We ran PET-OMAD-S (machine-learned potential) on PdPtAl4 [P4/mmm] and found that its average linear thermal expansion coefficient at 300 K is 7.562 ×10⁻⁶ K⁻¹, its Grüneisen coefficient at a temperature of 300 K is 1.305, its Cp (300 K) is 137.34 J/(mol K) and its entropy at 298.15 K is 169.86 J/(mol K). When monoclinic beryllium polyphosphate (BeP2O6) [P21/c] is calculated with DFT (r2SCAN), the S_vib at 50 K is 7.2 J/(mol K), the S_vib at 100 K is 27.9 J/(mol K), the S_vib at 200 K is 73.8 J/(mol K), the S_vib at 298 K is 117.9 J/(mol K), the S_vib at 600 K is 228.6 J/(mol K) and the S_vib at 1000 K is 329.4 J/(mol K).